Crystal	Space group	Functional	Result
RaCaMgAs2	Cmc21	r2SCAN+rVV10	cell volume V 578.2 Å³; number of atoms in the cell 20; volume per atom 28.91 Å³
Na4CdO3	P21/c	r2SCAN+rVV10	cell volume V 458.6 Å³; number of atoms in the cell 32
V$_2$WCr$_3$	#65	r2SCAN	conventional cell volume 158.0 Å³; number of formula units Z 2; volume per atom 13.17 Å³
IrSiGe	Pmn21	PBEsol	unit cell volume 96.81 Å³; number of atoms in the cell 6
Ta$_3$Co	#123	PET-OMat-S (machine-learned potential)	cell volume V (4 atoms) 65.19 Å³
Y$_2$PtCu	#225	mBEEF	cell volume V 335.0 Å³; number of formula units Z 4
RuIrSi2	P4/mmm	r2SCAN	volume of the unit cell 51.24 Å³; number of formula units Z 1
Re$_3$Si$_4$	#139	PBEsol	cell volume 181.5 Å³; number of formula units Z 2; volume per atom 12.97 Å³
Ni$_7$Ru	#229	PBEsol	unit cell volume (Z = 2) 175.3 Å³
Rb3Sb2Br9	P-3m1	AM05	unit cell volume 537.3 Å³; number of atoms in the cell 14
Ba$_3$AlN$_3$	#176	r2SCAN	volume of the conventional unit cell (Z = 2) 324.8 Å³
SiO$_2$	#46	PET-OMAD-S (machine-learned potential)	unit cell volume 435.8 Å³; number of atoms in the cell 24